DFT results

According to r²SCAN, LuV6S8 (P2/m) (anion: S) has a ΔE_rxn for hydrolytic decomposition yielding H2S of -1.03 eV per H₂O.